First-principles data

[DFT-r2SCAN] AuIrSr4 [P4/mmm]: lightness in the CIE L*a*b* color space = 81, color coordinate a* = 2, color parameter b* = 7, CIE 1976 a,b chroma = 7
[DFT-r2SCAN] Zn3Pt4Sr2Si [P-4m2]: lightness in the CIE L*a*b* color space = 81, color coordinate a* = 0.00, color parameter b* = 5, CIE 1976 a,b chroma = 5
[DFT-r2SCAN] Rh5Nb4Ti [P4/mmm]: lightness in the CIE L*a*b* color space = 82, color coordinate a* = 0.00, color parameter b* = 3, CIE 1976 a,b chroma = 3
[DFT-r2SCAN] L12 MnPt3 [Pm-3m]: lightness in the CIE L*a*b* color space = 79, color coordinate a* = 3, color parameter b* = -6, CIE 1976 a,b chroma = 7
[DFT-r2SCAN] WYB3 [P2_1/m]: lightness in the CIE L*a*b* color space = 74, color coordinate a* = 1, color parameter b* = 2, CIE 1976 a,b chroma = 2
[DFT-r2SCAN] YNiPd [Imma]: lightness in the CIE L*a*b* color space = 83, color coordinate a* = 1, color parameter b* = 5, CIE 1976 a,b chroma = 5
[r2SCAN+rVV10] Y3P2Te [P63/mmc]: lightness in the CIE L*a*b* color space = 59, color coordinate a* = 2, color parameter b* = -6, CIE 1976 a,b chroma = 6
[DFT-r2SCAN] Al3Ga4Mo2 [C2/m]: lightness in the CIE L*a*b* color space = 76, color coordinate a* = -1, color parameter b* = -1, CIE 1976 a,b chroma = 2
[DFT-r2SCAN] Au5Zn2Ga2 [C2/m]: lightness in the CIE L*a*b* color space = 87, color coordinate a* = 0.00, color parameter b* = 1, CIE 1976 a,b chroma = 1
[DFT-r2SCAN] CaIrGa5 [P4/mmm]: lightness in the CIE L*a*b* color space = 83, color coordinate a* = 3, color parameter b* = 7, CIE 1976 a,b chroma = 7
[DFT-r2SCAN] Sc4TeS2 [Cmcm]: lightness in the CIE L*a*b* color space = 77, color coordinate a* = -1, color parameter b* = 11, CIE 1976 a,b chroma = 11
[DFT-r2SCAN] Ti3Hf [Pmmn]: lightness in the CIE L*a*b* color space = 82, color coordinate a* = 1, color parameter b* = 1, CIE 1976 a,b chroma = 2
[DFT-r2SCAN] Al6Zn2Pd [Immm]: lightness in the CIE L*a*b* color space = 78, color coordinate a* = -4, color parameter b* = -14, CIE 1976 a,b chroma = 15
[DFT-r2SCAN] CrW3 [Fm-3m]: lightness in the CIE L*a*b* color space = 79, color coordinate a* = 0.00, color parameter b* = -3, CIE 1976 a,b chroma = 3
[DFT-r2SCAN] La3Ni2Si7 [Cmmm]: lightness in the CIE L*a*b* color space = 80, color coordinate a* = 1, color parameter b* = 3, CIE 1976 a,b chroma = 3
[DFT-r2SCAN] Al3Cu2CoZr2Hf [Amm2]: lightness in the CIE L*a*b* color space = 77, color coordinate a* = -1, color parameter b* = 1, CIE 1976 a,b chroma = 1
[DFT-r2SCAN] Zn2Ni5La2 [R-3m]: lightness in the CIE L*a*b* color space = 80, color coordinate a* = 2, color parameter b* = 4, CIE 1976 a,b chroma = 4
[DFT-r2SCAN] Sc5Ge3S [P6_3/mcm]: lightness in the CIE L*a*b* color space = 75, color coordinate a* = -1, color parameter b* = 3, CIE 1976 a,b chroma = 3
[DFT-r2SCAN] Zr4HfSc [Immm]: lightness in the CIE L*a*b* color space = 79, color coordinate a* = -1, color parameter b* = -3, CIE 1976 a,b chroma = 3
[DFT-r2SCAN] AgHf3 [Pm-3n]: lightness in the CIE L*a*b* color space = 86, color coordinate a* = -4, color parameter b* = 9, CIE 1976 a,b chroma = 10
[DFT-r2SCAN] SnTcHf [I4/mmm]: lightness in the CIE L*a*b* color space = 75, color coordinate a* = 0.00, color parameter b* = 1, CIE 1976 a,b chroma = 1
[DFT-r2SCAN] TiGeAs [P4/nmm]: lightness in the CIE L*a*b* color space = 76, color coordinate a* = 2, color parameter b* = -5, CIE 1976 a,b chroma = 5
[DFT-r2SCAN] Rh2AuSi4 [R-3m]: lightness in the CIE L*a*b* color space = 72, color coordinate a* = 1, color parameter b* = 0.00, CIE 1976 a,b chroma = 1
[DFT-r2SCAN] CoMnVTi [P4mm]: lightness in the CIE L*a*b* color space = 82, color coordinate a* = -1, color parameter b* = 0.00, CIE 1976 a,b chroma = 1